Calculated properties

Calculations on ordered MgSnAs₀.₅P₁.₅ in C2 (at 300 K) with r²SCAN+rVV10 yield a cubic forces at classical thermal displacements percent of harmonic of 18, a four phonon percent of heat carrying phonons scattering of 8 and a tunnelling percent of conductivity of 1.